Computed values

Formula & Space group & Functional & Result \\
\hline
ordered K2Si0.5Ge0.5P2 & I222, no. 23 & SevenNet-0 (machine-learned potential) & cell volume V (20 atoms) 559.3 Å³ \\
KSnH & Ama2, no. 40 & PET-OMAD-S (machine-learned potential) & cell volume V (12 atoms) 319.1 Å³ \\
ordered Cd0.5Zn0.5SnO3 & R3, no. 146 & DFT (r2SCAN) & cell volume V (hexagonal axes, 30 atoms) 364.5 Å³ \\
Pt8Si & I4/mmm & PET-MAD-S 1.6 (machine-learned potential) & cell volume V (18 atoms) 270.3 Å³ \\
Li2MgSnTe4 & I-4 & WC & cell volume V 525.3 Å³; number of formula units Z 2 \\
CoSi & Pnma, no. 62 & DFT (r2SCAN) & cell volume V (Z = 4) 91.92 Å³ \\
D022 NbGa3 & - & PET-OMat-S (machine-learned potential) & cell volume V (8 atoms) 129.0 Å³ \\
Ba2SrCaV2W2O12 & R-3, no. 148 & hybrid DFT (HSE06) & cell volume V (hexagonal axes) 1520 Å³; number of formula units Z 6 \\